Computed values

Compound, Symmetry, Functional, Vibrational free energy (50 K) [meV/atom], Vibrational free energy (100 K) [meV/atom], Vibrational free energy (200 K) [meV/atom], Vibrational free energy (298 K) [meV/atom], Vibrational free energy (600 K) [meV/atom], Vibrational free energy (1000 K) [meV/atom]
orthorhombic cobalt diselenide, -, r2SCAN, 33, 30, 13, -14, -140, -367
HfZrO4, I41/a, r2SCAN, 67, 66, 56, 39, -47, -218
InGaCrF6, C2, r2SCAN+U, 45, 41, 24, -2, -123, -340
CaNiGe2, Cmcm, r2SCAN, 31, 27, 9, -21, -154, -389
PtS2, P63mc, r2SCAN+rVV10, 47, 45, 33, 12, -93, -289
C4H6ClLiO6, P-1, r2SCAN+rVV10, 182, 180, 172, 161, 104, -12
Rb2MnSe2, Ibam, r2SCAN+rVV10, 19, 11, -18, -59, -230, -516
NaBa3PaO6, R-3c, r2SCAN, 41, 38, 21, -6, -128, -348
Dy2OS2, P2_1/c, r2SCAN, 42, 39, 24, -1, -119, -333
Ba3Zn2P4, C2/m, r2SCAN+rVV10, 29, 24, 3, -29, -171, -419
Ba2CoReO6, Fm-3m, r2SCAN+U, 53, 50, 38, 17, -86, -280
FrBr2, I4/mmm, r2SCAN+rVV10, 9, -3, -45, -99, -308, -645
silver sulfide, Cmcm, r2SCAN, 20, 10, -23, -68, -248, -546
ZnMoN2, P6_3mc, r2SCAN, 75, 74, 67, 52, -25, -181
In2GeSe, I-42d, r2SCAN+rVV10, 23, 17, -9, -46, -204, -473
CaMnRuO6, P312, r2SCAN+U, 68, 66, 58, 42, -41, -207